Crystal	Space group	Theory	Result
Al4PAs2Sb	Cm	GFN1-xTB (tight binding)	unit cell volume 357.0 Å³; number of formula units Z 2; volume per atom 22.31 Å³
Al5As2Sb3	Imm2	DFT (PBEsol)	conventional cell volume 529.6 Å³; number of atoms in the cell 20